Calculated properties

AlIn2N3 (Cmc2_1, #36), iron atom occupying an indium lattice site, host decomposition products as atomic reservoirs / r2SCAN with HSE06 band edges / charge-state 0 formation energy (EF at the VB maximum): 0.72 eV / charge-state -1 formation energy (EF at the VB maximum): 3.63 eV
NaKTe (Pnma, #62), missing tellurium atom, under the most favorable growth conditions for the defect / r2SCAN+rVV10 with HSE06 band edges (remark: further charges may be stable) / charge-state +2 formation energy (EF at the VB maximum): -2.40 eV / charge-state +1 formation energy (EF at the VB maximum): -1.34 eV / charge-state 0 formation energy (EF at the VB maximum): 0.76 eV
MoSeS (P-3m1, #164), missing selenium atom, under the most favorable growth conditions for the defect / r2SCAN+rVV10 with HSE06 band edges / charge-state 0 formation energy (EF at the VB maximum): 1.67 eV / charge-state -1 formation energy (EF at the VB maximum): 2.49 eV / charge-state -2 formation energy (EF at the VB maximum): 3.94 eV
zinc-blende GeSi (F-43m, #216), tantalum atom occupying a germanium lattice site, under the most favorable growth conditions for the defect / r2SCAN with HSE06 band edges / charge-state +1 formation energy (EF at the VB maximum): 4.48 eV / charge-state 0 formation energy (EF at the VB maximum): 4.67 eV / charge-state -1 formation energy (EF at the VB maximum): 5.21 eV / charge-state -2 formation energy (EF at the VB maximum): 6.85 eV